P2Sr2Zn (space group Cmc2_1) was studied in LAK, where its density ρ equals 3.78 g/cm3 and its formation energy with respect to competing phases equals -56 meV atom⁻¹.
Si3H6S (space group P1) was studied in r2SCAN+rVV10, where its volume equals 15.3 Å³/atom.
BaRbSi4 (space group C222_1) was studied in DFT (r2SCAN), where its density ρ equals 3.61 g/cm3, its formation energy with respect to competing phases equals 140 meV atom⁻¹, its crystal binding energy relative to isolated atoms equals 3.71 eV atom⁻¹ and its N(E_F) equals 0.55 per eV per atom.
Within hybrid DFT (HSE06), Cl20In4Li6Mg5 (space group P2_1/c) is found to have a calculated bandgap energy of 4.37 eV.
Within PBEsol on HSE06 bands+SOC, MgZnSe2 (space group R-3m) is found to have an electron mobility averaged over all directions at room temperature of 172.7 cm² V⁻¹ s⁻¹, a μ_e in the basal plane at room temperature of 173.6 cm² V⁻¹ s⁻¹, a μ_n (∥ c, T = 300 K) of 170.8 cm² V⁻¹ s⁻¹, a longitudinal electron mobility (parallel to stress, 300 K) of 170.8 cm² V⁻¹ s⁻¹, an electron mobility μ_e at room temperature averaged over directions normal to the stress axis of 173.6 cm² V⁻¹ s⁻¹ and a μ_h (300 K, directional average) of 13.28 cm² V⁻¹ s⁻¹.
Within DFT (r2SCAN), AuF6Hg2Ta (space group P-31m) is found to have a volume of 15.8 Å³/atom.
Within rev-vdW-DF2, BS4Ta (space group I4_1/amd) is found to have a magnetization M of 0.00 μ_B/atom.
KAg2CaTe4 (space group I4mm) was studied in DFT (r2SCAN), where its density ρ equals 5.69 g/cm3, its formation energy with respect to competing phases equals 27 meV atom⁻¹, its crystal binding energy relative to isolated atoms equals 3.00 eV atom⁻¹ and its N(E_F) equals 0.241 per eV per atom.
Within DFT (r2SCAN), Fe3Co2 (space group R-3m) is found to have a magnetization M of 2.43 μ_B/atom.
Within hybrid DFT (HSE06), AgAuI2 (space group I-42d) is found to have a calculated smallest direct gap of 1.52 eV.
Within DFT (PBE), Al4Sr (space group I4/mmm) is found to have a volume of 22.4 Å³/atom.
Within DFT (LDA), CdPbS2 (space group P3m1) (on the lattice of PbCdSe2) (remark: doubtful) is found to have a directional harmonic mean hole mass ⟨1/m_h*⟩⁻¹ of 0.861 m_e.
Within DFT (PBEsol), rock-salt lanthanum monotelluride (-4.5% biaxial strain in the (111) plane, other dimensions held) is found to have an average DOS within approximately ±0.2 eV of the Fermi level of 0.592 states/eV per atom, an avg. Fermi velocity v_F of 7.127 10⁵ m/s, a free-carrier plasma energy averaged over all directions of 5.353 eV, a ħω_p,ab of 5.340 eV, a free-carrier plasma energy in the c direction of 5.377 eV and a directionally averaged resistivity–mean free path product of 13.38 10⁻¹⁶ Ω m².
Within Boltzmann equation in PET-MAD, on a structure that the potential relaxed and DFT didn't, Na2O3Pd2 (space group Imm2) (temperature: 300) is found to have a directionally averaged lattice contribution to the thermal conductivity at room temperature (MLFF + BTE) of 8.60 W/m·K, a κ_L along the highest-κ_L direction (BTE, MLIP, 300 K) of 20.81 W/m·K, a lowest directional lattice thermal conductivity at room temperature from the Boltzmann transport equation with a machine-learning interatomic potential of 2.44 W/m·K, a κ_L anisotropy (max/min) at room temperature from the phonon BTE with an ML potential of 8.52, a Tr(κ_L)/3 of the isotope-pure crystal at room temperature from the phonon Boltzmann equation with an ML interatomic potential of 8.73 W/m·K and a MLIP-BTE average phonon linewidth normalized by frequency at room temperature of 2.1 %.
Within DFT (r2SCAN), AsKZn (space group P6_3/mmc) is found to have a formation energy from the elements of -0.61 eV atom⁻¹.
Within PBEsol with the coupling to phonons, P2TaTiZr2 (space group Immm) is found to have an electronic heat capacity coefficient γ_el of 7.84 mJ/(mol K²).